DFT-r2SCAN gives Al1 B2 Ir5 La2 (P4/mbm, No. 127) a resistivity times mean free path along worst axis of 32.8 ×10⁻¹⁶ Ω m².
DFT-r2SCAN gives Ge1 Si1 Zr1 (Cmcm, No. 63) a resistivity times mean free path along worst axis of 60.8 ×10⁻¹⁶ Ω m².
DFT-r2SCAN predicts that Ag1 In1 La2 (P4/mmm, No. 123) has a resistivity times mean free path along worst axis of 22.2 ×10⁻¹⁶ Ω m² and a spin polarisation of current of -17 %.
DFT-r2SCAN predicts that YHfIr (Pnma) has a resistivity times mean free path along worst axis of 28.0 ×10⁻¹⁶ Ω m².
DFT-r2SCAN predicts that Er1 Ga1 Ni1 (Pnma, No. 62) has a resistivity times mean free path along worst axis of 24.3 ×10⁻¹⁶ Ω m².
DFT-r2SCAN gives Ca2 Ni3 P4 Pd1 (P$\bar{4}$m2, No. 115) a resistivity times mean free path along worst axis of 23.6 ×10⁻¹⁶ Ω m².
DFT-r2SCAN gives C1 Si2 Y6 (P2$_{1}$/c, No. 14) a resistivity times mean free path along worst axis of 65.0 ×10⁻¹⁶ Ω m² and a spin polarisation of current of 43 %.
DFT-r2SCAN predicts that Ga1 Sc1 Zn2 (Cmcm, No. 63) has a resistivity times mean free path along worst axis of 37.1 ×10⁻¹⁶ Ω m².
DFT-r2SCAN gives Pd1 Pt1 Ti2 (Cmmm, No. 65) a resistivity times mean free path along worst axis of 11.0 ×10⁻¹⁶ Ω m².
DFT-r2SCAN gives Ga1 Ge1 Ti6 (P$\bar{6}$m2, No. 187) a resistivity times mean free path along worst axis of 29.1 ×10⁻¹⁶ Ω m².
DFT-r2SCAN gives HfIrPt (Cmcm) a resistivity times mean free path along worst axis of 14.5 ×10⁻¹⁶ Ω m².
DFT-r2SCAN predicts that Ag1 Pt2 Ti2 (P4/mbm, No. 127) has a resistivity times mean free path along worst axis of 20.1 ×10⁻¹⁶ Ω m² and a spin polarisation of current of 11 %.
DFT-r2SCAN gives Ge2 Rh1 Y2 (P4/mbm, No. 127) a resistivity times mean free path along worst axis of 22.2 ×10⁻¹⁶ Ω m².
DFT-r2SCAN gives As1 Co2 Sb1 (Pmma, No. 51) a resistivity times mean free path along worst axis of 24.2 ×10⁻¹⁶ Ω m².
DFT-r2SCAN predicts that Au1 Cu2 Pt5 Y2 (P4/mbm, No. 127) has a resistivity times mean free path along worst axis of 22.8 ×10⁻¹⁶ Ω m².
DFT-r2SCAN gives Ag3 Mg4 Sr2 Zn1 (P$\bar{4}$m2, No. 115) a resistivity times mean free path along worst axis of 21.1 ×10⁻¹⁶ Ω m².
DFT-r2SCAN gives AuAsTeO6 (P-31c) a resistivity times mean free path along worst axis of 203 ×10⁻¹⁶ Ω m².
DFT-r2SCAN gives Sc4SnO (C2/c) a resistivity times mean free path along worst axis of 116 ×10⁻¹⁶ Ω m².
DFT-r2SCAN gives In1 Nb12 Sn3 (Pmmm, No. 47) a resistivity times mean free path along worst axis of 12.1 ×10⁻¹⁶ Ω m² and a spin polarisation of current of -14 %.
DFT-r2SCAN predicts that Ga2 In1 Y2 (P4/mbm, No. 127) has a resistivity times mean free path along worst axis of 19.4 ×10⁻¹⁶ Ω m².
DFT-r2SCAN predicts that Rh4Si3P (Pm) has a resistivity times mean free path along worst axis of 80.4 ×10⁻¹⁶ Ω m².
DFT-r2SCAN predicts that Ni1 Si2 Sm1 (Cmcm, No. 63) has a resistivity times mean free path along worst axis of 21.3 ×10⁻¹⁶ Ω m².
DFT-r2SCAN gives Hf1 Si2 Ti1 (P2$_{1}$/m, No. 11) a resistivity times mean free path along worst axis of 34.7 ×10⁻¹⁶ Ω m².
DFT-r2SCAN predicts that In9 Sn1 Y2 (P4/mmm, No. 123) has a resistivity times mean free path along worst axis of 14.3 ×10⁻¹⁶ Ω m².